{"compound": "KVO(PO4)", "space_group": "P4/n, no. 85", "method": "r²SCAN+U", "remark": "the magnetic order is undecided", "magnetic moment per formula unit [μB]": 1.00}
{"compound": "FeBe4Al", "space_group": "F-43m, no. 216", "method": "GGA-PBE", "magnetic moment per formula unit [μB]": 0.8}
{"compound": "YRh3Ga2", "space_group": "P-3m1, no. 164", "method": "r²SCAN", "magnetic moment per formula unit [μB]": 0.00}
{"compound": "MgZn5Ga3Sb3N12", "space_group": "Pc, no. 7", "method": "r²SCAN+rVV10", "magnetic moment per formula unit [μB]": 0.00}
{"compound": "Y3Ta2NbO12", "space_group": "C2/c, no. 15", "method": "r²SCAN", "magnetic moment per formula unit [μB]": 0.00}
{"compound": "VRhPtZn", "space_group": "I-4m2", "method": "HSE", "remark": "another spin order may be lower", "magnetic moment per formula unit [μB]": 1.40}
{"compound": "LiCaYMg", "space_group": "F-43m, no. 216", "method": "GGA-PBE", "magnetic moment per formula unit [μB]": 0.00}
{"compound": "LaAlSiS5", "space_group": "P2_12_12_1, no. 19", "method": "r²SCAN+rVV10", "magnetic moment per formula unit [μB]": 0.00}
{"compound": "BaBeTiO4", "space_group": "P-3, no. 147", "method": "r²SCAN", "magnetic moment per formula unit [μB]": 0.00}
{"compound": "Co3MnF12", "space_group": "C2/c", "method": "r²SCAN+U", "magnetic moment per formula unit [μB]": 0.00}
{"compound": "AlSe", "space_group": "R3m", "method": "r²SCAN+D4", "magnetic moment per formula unit [μB]": 0.00}
{"compound": "ThOs2P2", "space_group": "P3_221, no. 154", "method": "r²SCAN", "magnetic moment per formula unit [μB]": 0.00}
{"compound": "VW7S16", "space_group": "P-6m2, no. 187", "method": "HSE06+D3", "magnetic moment per formula unit [μB]": 0.40}
{"compound": "CuSnO3", "space_group": "Pmma", "method": "r²SCAN+D3(BJ)", "remark": "another spin order may be lower", "magnetic moment per formula unit [μB]": 1.0}
{"compound": "PbCoBO4", "space_group": "Pnma, no. 62", "method": "PBE+U", "magnetic moment per formula unit [μB]": 0.00}
{"compound": "HfV2O6", "space_group": "C222, no. 21", "method": "rev-vdW-DF2", "remark": "another spin order may be lower", "magnetic moment per formula unit [μB]": 2.01}